DFT results

DFT-r2SCAN gives HfNbP (Pnma, orthorhombic) a ΔEf of -1.13 eV/atom.
DFT-r2SCAN gives Tl6Si2O7 (P-3, trigonal) a ΔEf of -1.71 eV/atom.
r²SCAN+rVV10 gives C13H13NOS (P2_1, monoclinic) a ΔEf of -0.06 eV/atom.
r²SCAN+D3(BJ) gives Sc2GeS4 (R-3m, rhombohedral) a ΔEf of -0.97 eV/atom.
DFT-r2SCAN predicts that Li6PS5I (Cc) has a ΔEf of -1.23 eV/atom.
DFT-r2SCAN gives CaLaO2 (R-3m, rhombohedral) a ΔEf of -3.06 eV/atom.
DFT-r2SCAN gives Zr2Rh2Al (Immm) a ΔEf of -0.85 eV/atom.
DFT-r2SCAN predicts that BaPd2Ga2 (I4/mmm) has a ΔEf of -0.70 eV/atom.
PET-OMAD-S (machine-learned potential) predicts that GaB2NP2 (P3m1, trigonal) has a ΔEf of -0.48 eV/atom.
r²SCAN+rVV10 predicts that Sr4Ta6O19 (I23, cubic) has a ΔEf of -3.27 eV/atom.
B3LYP predicts that spinel ZnCr2O4 has a ΔEf of -2.33 eV/atom. In the lab, it shows a formation enthalpy of -1548.1 kJ/mol (298 K).
r²SCAN+rVV10 gives an ultrathin sheet of Sb3Se4 (R-3m, rhombohedral) (1L) (remark: doubtful: it includes the strain energy of another functional's geometry) a ΔEf of -0.14 eV/atom.
DFT-r2SCAN gives MnFe5Co6 (Immm) a ΔEf of -0.23 eV/atom.
DFT (LDA) gives Zr2NiAs2 (P6_3/mmc, hexagonal) a ΔEf of -1.13 eV/atom.
DFT-r2SCAN predicts that LiScCr2O8 (I-4m2, tetragonal) has a ΔEf of -2.31 eV/atom.
DFT-r2SCAN predicts that RuBe2 (P63/mmc) has a ΔEf of -0.34 eV/atom.
r²SCAN+rVV10 gives K2PbTa2O7 (I4/mmm, tetragonal) (remark: doubtful: it includes the strain energy of another functional's geometry) a ΔEf of -2.70 eV/atom.
revTPSS predicts that monoclinic TaNi3 has a ΔEf of -0.37 eV/atom.
r²SCAN+SOC gives La2AuCu (P4/mmm, tetragonal) a ΔEf of -0.49 eV/atom.
DFT-r2SCAN gives Mg5Zn4 (C2/m, monoclinic) a ΔEf of -0.03 eV/atom.
rev-vdW-DF2 predicts that HfV3S5Te3 (P3m1, trigonal) has a ΔEf of -0.81 eV/atom.
DFT-r2SCAN gives HfZrCl8 (C2, monoclinic) a ΔEf of -2.06 eV/atom.
DFT (LDA) predicts that Sc5Co4Pb (P4/mmm) has a ΔEf of -0.42 eV/atom.
MACE-MPA-0 (machine-learned potential) gives Ag4CuAu3Bi4 (I-42m, tetragonal) a ΔEf of 0.04 eV/atom.